DFT results

Compound, Space group, Functional, Result
Sr3NbSn2O9, P-3m1, HSE06 hybrid DFT, conventional cell volume 200.3 Å³; number of formula units Z 1
ZrPtZnIn, F-43m, DFT (PBEsol), unit cell volume (16 atoms) 280.6 Å³; volume per atom 17.54 Å³
Ba6GaI5, C2/m, r2SCAN+rVV10, cell volume V (Z = 2) 1026 Å³
WMo2S6, Cm, r2SCAN+D3(BJ), unit-cell volume 322.0 Å³; number of formula units Z 2
La2Ir3Al, R-3m, r2SCAN meta-GGA, "volume of the unit cell (hexagonal axes, Z = 3) 345.2 Å³"
Ac2MgHfO6, R-3, PBE0, "cell volume (hexagonal axes, Z = 3) 408.0 Å³"
Pt3Cd, Cmmm, r2SCAN meta-GGA, unit cell volume 128.1 Å³; number of atoms in the cell 8
Be2Zn5S5Te2, R3m, r2SCAN meta-GGA, "conventional cell volume (hexagonal axes, Z = 3) 864.3 Å³"
vacancy-ordered double perovskite rubidium hexabromostannate, -, vdW-DF2, unit cell volume (36 atoms) 1315 Å³
Y3CSb, Pm-3m, r2SCAN meta-GGA, unit cell volume 115.5 Å³; number of formula units Z 1
Ru3Ag, P4/mmm, PET-OMAD-S (machine-learned potential), volume of the unit cell 56.60 Å³; number of formula units Z 1
Sn2SiSSe5, P3m1, rVV10, unit-cell volume (Z = 1) 223.5 Å³